Calculated properties

Calculations on electrons in MgO2 (Pa-3) with PBEsol on HSE06 bands (remark: At their thermal speed the carriers would travel less than 0.5 nm between collisions, so transport in bands, which the calculation assumes, doesn't hold) yield a density of states mass of all valleys at 300 K of 14 m_e, an effective density of states at 300 K of 130 ×10¹⁹ per cm³, a modelled Seebeck coefficient at 1e18 per cm3 at 300 K of -760 μV/K, a modelled highest power factor at 300 K of 15 μW/(cm K²), an electronic permittivity of 2.70 and a static permittivity of 6.2.
With PBEsol on HSE06 bands with spin–orbit coupling, we obtain for electron transport in ordered Mg0.75Cd0.25Te (P-43m, No. 215) a density of states mass of all valleys at 300 K of 0.18 m_e, an effective density of states at 300 K of 0.19 ×10¹⁹ per cm³, a modelled Seebeck coefficient at 1e18 per cm3 at 300 K of -250 μV/K, a modelled highest power factor at 300 K of 4.8 μW/(cm K²), an electronic permittivity of 5.40 and a static permittivity of 7.9.